DFT results

Crystal  Symmetry  Case  Theory  Calculated energy band gap [eV]  measured
triclinic Ag₁₀Si₄O₁₃  P-1, No. 2  -  HSE06  1.6  -
monoclinic H₄B₂O₄ (tetrahydroxydiborane)  P2₁/c, No. 14  -  BEEF-vdW  5.0  -
RbMg4P2Bi  P4/mmm  -  vdW-DF-C09  0.6  -
cubic NbCo₇  Fm-3m, No. 225  -  r²SCAN  0.0  -
tetragonal Pd₅AuAs  P4/mmm, No. 123  -  HSE06  0.0  -
orthorhombic Zn₄Ta₂O₉  Pbcn, No. 60  -  HSE06  5.0  -
TaS3  P21/m  -  HSE06  0.5  TaS3 (phase not stated): optical gap = 0.16 eV (charge density wave state, full gap 2Delta, optical conductivity)
orthorhombic CsO₂ (caesium superoxide)  Immm, No. 71  -  HSE06+D3  2.0  -
orthorhombic SrLaGaO₄ (strontium lanthanum gallate)  Cmcm, No. 63  -  HSE06  4.8  -
monoclinic Ba₅CaGa₄  C2/m, No. 12  -  r²SCAN  0.0  -
C20H8S2  P21/c  at 4.5 GPa  HSE06+D3(BJ)  2.5  -
trigonal KLiTcBr₆  P-31c, No. 163  -  r2SCAN+rVV10  1.9  -
monoclinic Sr₂ZrOsO₆  C2/m, No. 12  -  HSE06  0.4  -
rhombohedral AuInSn  R3m, No. 160  -  PBEsol  0.0  -
tetragonal SrCu₂Sb₂O₄Se₂  I4/mmm, No. 139  -  HSE06  0.0  -
triclinic C₁₅H₁₅NO₂  P-1, No. 2  -  HSE06  2.4  -
orthorhombic HfZr₂CoNi₂Al₃  Amm2, No. 38  +2% biaxial strain in the (001) plane, other dimensions held  optB88-vdW  0.0  -
monoclinic Sc₆S₂Se₂Te₅  C2/m, No. 12  at 1.5 GPa  HSE06+D3  1.1  -
orthorhombic Sc₂HfSe₄  Cmmm, No. 65  -  r²SCAN  0.0  -
tetragonal Ti₄In₃Ga  P4/mmm, No. 123  -  r²SCAN  0.0  -
orthorhombic Cs₂LiInSb₂  Ibam, No. 72  -  HSE06  1.0  -
Mg3CdPo4  P-43m  -  HSE06  1.4  -
tetragonal RbNa₂SbO₄  I-42m, No. 121  -  HISS  5.4  -
LiH2F3  Pnma  -  HSE06  10.6  -
trigonal TlGaSiO₄  P31c, No. 159  -  HSE06  5.3  -
tetragonal RbMgAgTe₂  I-4m2, No. 119  +0.5% uniaxial strain along [001]  HSE06  2.3  -
orthorhombic CdB₅O₇F₃  Cmc2₁, No. 36  -  HSE06  6.6  -
orthorhombic Mg₂TiO₄ (dimagnesium titanate)  Pbam, No. 55  -  DD-r2SCANH  5.1  -
Ca2CdZnTe4  I-4  -  DD-RSH-CAM  3.2  -
trigonal Hf₃PtS₃Se₅  P3m1, No. 156  -  rVV10  0.2  -
monoclinic CaLaCoNbO₆  Pc, No. 7  -  HSE06  4.0  -
triclinic LiBaMg₂AlSi₃O₁₀F₂  P1, No. 1  -  HSE06  6.3  -